Compound; Space group; System; Method; Isotropic part of the surface stress tensor (positive for tension) [N/m]
UPS(001) slab; P4/nmm, #129; outermost layer S, subsurface U; r²SCAN; 2.3
Mg2Cd3Se5 (magnesium cadmium selenide); I-4m2, #119; (100) face, outermost layer Mg2Cd3Se5, subsurface Mg2Cd3Se5; r2SCAN+rVV10; 0.2
Heusler ZnNi2Ge(111) slab; -; outermost layer a half layer of Zn, subsurface Ni; r²SCAN; 2.1
Sc-Ru-Zn compound Sc2RuZn3; R-3m, #166; (01-12) face, outermost layer a half layer of Zn, subsurface Sc; r²SCAN; 1.6
Ba3Al2As4 (barium aluminum arsenide); Pnma, #62; (001) face, outermost layer As, subsurface 2 Al; r2SCAN+rVV10; -0.3
CaFeO3; Pnma; (100) surface, ending in 2 O over Ca; r²SCAN; 1.1
Cd2ZnSe3; Imm2; (010) surface, ending in CdSe over ZnSe; r2SCAN+rVV10; 0.2
Fe2W Laves phase(10-10) slab; -; outermost layer W2Fe, subsurface 2 Fe; r²SCAN; 2.2
Nb-Ru-Pd-Sn compound Nb2RuPdSn2; I-42d, #122; (101) face, outermost layer a half layer of NbSn, subsurface Pd; r²SCAN; 0.5
Ti-Cu compound Ti2Cu3; I4/mmm, #139; (103) face, outermost layer a half layer of Cu, subsurface Ti, Cu and Cu; r²SCAN; 1.6
Ni2ThB2C(101) slab; I4/mmm, #139; outermost layer a half layer of Th, subsurface Ni; r²SCAN; 1.3
Sr6Ge5N2(001) slab; Pmmn, #59; outermost layer 2 Sr, subsurface 2 Ge; r²SCAN; 0.3
Zn2NiO4 (zinc nickel oxide); Imma, #74; (011) face, outermost layer a half layer of Ni, subsurface Zn; r²SCAN; -1.6
BaSn2S5 (barium tin sulfide); Pccn, #56; (001) face, outermost layer Ba, subsurface 3 S; r2SCAN+rVV10; 0.1
Sb2S3; P21/m; (011) surface, ending in S over S and S; r2SCAN+rVV10; -0.3
Ca3Si2P4(10-1) slab; P21/c, #14; outermost layer Si, subsurface SiP; r²SCAN; 0.6
Y-Zn-Al compound Y3Zn9Al2; Immm, #71; (011) face, outermost layer a half layer of Zn, subsurface Zn and YZnAl; r²SCAN; -0.1
Ba2GaSnAs; P21/m; (10-1) surface, ending in Sn over Ba; r2SCAN+rVV10; -0.5
β-strontium disilicide(101) slab; I41/amd, #141; outermost layer Sr, subsurface Si; r²SCAN; 0.6
MoCaSiO5(100) slab; C2/c, #15; outermost layer O, subsurface O and CaMoSiO; r2SCAN+U; 2.5
Er5Ge3C; P63/mcm; (10-11) surface, ending in half a plane of C over Er; r²SCAN; 0.4
In2Sn2S3; C2/c; (221) surface, ending in S over S and In4Sn4S2; r2SCAN+rVV10; -0.1
mu-Fe7W6(01-12) slab; -; outermost layer a half layer of Fe, subsurface W, Fe and W2Fe2; r²SCAN; 2.8
Ta-V-Mn compound Ta4VMn5; P4/mmm, #123; (110) face, outermost layer Ta4VMn5, subsurface Ta4VMn5; r²SCAN; 1.9